Calculated properties

formula  symmetry  method  remark  total magnetic moment per formula unit [μB]
PtVTe4  P2/m  DFT (r2SCAN)  other calculations of this phase find no net moment  1.73
Ni2PtCo2  C2/m  PBEsol+SOC  -  4.97
Ga9W  Pbam  DFT (r2SCAN)  -  0.00
IrBiYO5  P-4m2  r2SCAN+rVV10  -  0.00
Ba3N4  C2  DFT (r2SCAN)  -  0.36
CdK6O4  P63mc  r2SCAN+rVV10  -  0.00
Pd3Co5  R3m  r2SCAN+rVV10  another spin order may be lower  10.51
WK2F6  C2/m  r2SCAN+U  -  0.00
ZnIrHfSc  F-43m  DFT (r2SCAN)  -  0.00
Ni3Pt3Co  R3m  GAM  another spin order may be lower  4.96
VTiO4  Cm  r2SCAN+U  -  1.00
In4WMoNa2F12  I4/mmm  DFT (r2SCAN)  doubtful: two programs disagree under PBEsol; another spin order may be lower  1.97
Ba4Co3O9  Imm2  r2SCAN+U  -  0.00
ReSnS2Se2  P3m1  MS2  another spin order may be lower  0.90
Co4LaCaB4  P4/mmm  r2SCAN+rVV10  -  0.00
BaSnSb2  Pnma  r2SCAN+rVV10  -  0.00
Mn2Pb2S3Te  Pm  PBEsol+SOC  -  0.00
Nb2TiHfO8  Pmmm  DFT (PBE)  another spin order may be lower  0.50
perovskite samarium chromite  -  rVV10  in its own antiferromagnetic order; 4f moments left out  0.00
ZnBeTe2  P-4m2  DFT (r2SCAN)  -  0.00
Pa15GeN16  Im-3m  DFT (PBEsol)  -  0.00
RhZnCoO4  P4122  PBE+U  other calculations of this phase find no net moment  2.00
CuCa4AsS3  P63/mmc  r2SCANh  -  0.00
tantalum trisulfide  P21/m  r2SCAN+rVV10  -  0.00